Calculated properties

G₀W₀@HSE06 gives RbLiMnO₂ in Amm2 a smallest same-spin direct gap from G0W0 on top of HSE06 of 3.05 eV, a spin splitting of the conduction band edge (HSE06+G0W0) of 0.00 eV, a QP energy gap E_g from HSE06-based G0W0 of 2.78 eV and a VBM exchange splitting ΔE_ex (G₀W₀/HSE06) of 0.00 eV.

G₀W₀@HSE06 predicts that GaCrF₆ in R3̄ has a smallest same-spin direct gap from G0W0 on top of HSE06 of 7.65 eV, a QP energy gap E_g from HSE06-based G0W0 of 7.65 eV and a VBM exchange splitting ΔE_ex (G₀W₀/HSE06) of 2.64 eV.

G₀W₀@HSE06 gives rock-salt CoO in Fm-3m a smallest same-spin direct gap from G0W0 on top of HSE06 of 4.69 eV, a spin splitting of the conduction band edge (HSE06+G0W0) of 0.00 eV, a QP energy gap E_g from HSE06-based G0W0 of 3.72 eV and a VBM exchange splitting ΔE_ex (G₀W₀/HSE06) of 0.00 eV.

Experimentally, CrO(OH) (phase not stated) has an optical gap of 3.0 eV (n-type inner layer of passive film on Cr, pH 8.5 buffer, photocurrent spectroscopy). G₀W₀@HSE06 gives chromium oxyhydroxide (CrO(OH)) in Pmn2₁ a smallest same-spin direct gap from G0W0 on top of HSE06 of 5.19 eV, a spin splitting of the conduction band edge (HSE06+G0W0) of 0.00 eV, a QP energy gap E_g from HSE06-based G0W0 of 5.00 eV and a VBM exchange splitting ΔE_ex (G₀W₀/HSE06) of 0.00 eV.